Calculations on Ag2MgSiSe4 in I-42m with r²SCAN+rVV10 and r²SCAN yield a strongest Raman line of 221 cm-1, a strongest Raman line percent of area of 45, a strongest Raman line efficiency of 1800 ×10⁻⁹ per cm per sr, a total Raman efficiency of 3900 ×10⁻⁹ per cm per sr and a mean electronic permittivity of 6.26.

Calculations on CuZn2AlSe4 in I-42m with r2SCAN yield a strongest Raman line of 181 cm-1, a strongest Raman line percent of area of 55, a strongest Raman line efficiency of 1000 ×10⁻⁹ per cm per sr, a total Raman efficiency of 1800 ×10⁻⁹ per cm per sr and a mean electronic permittivity of 6.71.

Calculations on SiO2 in P6322 with r2SCAN yield a strongest Raman line of 292 cm-1, a strongest Raman line percent of area of 94, a strongest Raman line efficiency of 34 ×10⁻⁹ per cm per sr, a total Raman efficiency of 36 ×10⁻⁹ per cm per sr and a mean electronic permittivity of 2.09. In the lab, SiO2 (phase not stated) shows an electronic permittivity of 2.37.

Calculations on Ga3VO7 in R3m with r2SCAN yield a strongest Raman line of 1014 cm-1, a strongest Raman line percent of area of 26, a strongest Raman line efficiency of 140 ×10⁻⁹ per cm per sr, a total Raman efficiency of 540 ×10⁻⁹ per cm per sr and a mean electronic permittivity of 3.88.

With r2SCAN, we obtain for K3NaMo2O8 in C2/c a strongest Raman line of 917 cm-1, a strongest Raman line percent of area of 33, a strongest Raman line efficiency of 120 ×10⁻⁹ per cm per sr, a total Raman efficiency of 360 ×10⁻⁹ per cm per sr and a mean electronic permittivity of 2.66.

With r2SCAN, we obtain for Hf3SiO8 in I-42m a strongest Raman line of 364 cm-1, a strongest Raman line percent of area of 22, a strongest Raman line efficiency of 58 ×10⁻⁹ per cm per sr, a total Raman efficiency of 260 ×10⁻⁹ per cm per sr and a mean electronic permittivity of 4.35.

Calculations on SrZnO2 in P3121 with r2SCAN yield a strongest Raman line of 140 cm-1, a strongest Raman line percent of area of 30, a strongest Raman line efficiency of 48 ×10⁻⁹ per cm per sr, a total Raman efficiency of 160 ×10⁻⁹ per cm per sr and a mean electronic permittivity of 3.64.

With r2SCAN, we obtain for La3AgSnS7 in P63 a strongest Raman line of 340 cm-1, a strongest Raman line percent of area of 41, a strongest Raman line efficiency of 1900 ×10⁻⁹ per cm per sr, a total Raman efficiency of 4600 ×10⁻⁹ per cm per sr and a mean electronic permittivity of 6.81.

With r2SCAN, we obtain for CaLaAgF6 in P3 a strongest Raman line of 268 cm-1, a strongest Raman line percent of area of 24, a strongest Raman line efficiency of 15 ×10⁻⁹ per cm per sr, a total Raman efficiency of 61 ×10⁻⁹ per cm per sr and a mean electronic permittivity of 2.69.

With r2SCAN, we obtain for InGaS3 in P61 a strongest Raman line of 235 cm-1, a strongest Raman line percent of area of 51, a strongest Raman line efficiency of 1100 ×10⁻⁹ per cm per sr, a total Raman efficiency of 2200 ×10⁻⁹ per cm per sr and a mean electronic permittivity of 5.43.

Calculations on BiMg2ScO6 in R3 with r2SCAN yield a strongest Raman line of 645 cm-1, a strongest Raman line percent of area of 49, a strongest Raman line efficiency of 1000 ×10⁻⁹ per cm per sr, a total Raman efficiency of 2100 ×10⁻⁹ per cm per sr and a mean electronic permittivity of 4.37.

With r2SCAN, we obtain for ZnIn2SnO6 in R3 a strongest Raman line of 635 cm-1, a strongest Raman line percent of area of 17, a strongest Raman line efficiency of 50 ×10⁻⁹ per cm per sr, a total Raman efficiency of 300 ×10⁻⁹ per cm per sr and a mean electronic permittivity of 4.37.

With r²SCAN+rVV10 and r²SCAN, we obtain for AsPS3 in Ima2 a strongest Raman line of 483 cm-1, a strongest Raman line percent of area of 18, a strongest Raman line efficiency of 1400 ×10⁻⁹ per cm per sr, a total Raman efficiency of 7600 ×10⁻⁹ per cm per sr and a mean electronic permittivity of 4.92.

Calculations on Heusler Pd2MnSb with r2SCAN yield a strongest Raman line of 89 cm-1.

Calculations on double perovskite NaLa2TaO6 with r2SCAN yield a strongest Raman line of 430 cm-1, a strongest Raman line percent of area of 11, a strongest Raman line efficiency of 76 ×10⁻⁹ per cm per sr, a total Raman efficiency of 670 ×10⁻⁹ per cm per sr and a mean electronic permittivity of 4.20.

Calculations on Zn2NBr in Pna21 with r2SCAN yield a strongest Raman line of 96 cm-1, a strongest Raman line percent of area of 37, a strongest Raman line efficiency of 210 ×10⁻⁹ per cm per sr, a total Raman efficiency of 560 ×10⁻⁹ per cm per sr and a mean electronic permittivity of 4.84.